DFT results

Within DFT-HSE06, La4O (lanthanum oxide) (space group No. 221) is found to have a cell volume V of 142.4 Å³ and a number of atoms in the cell of 5.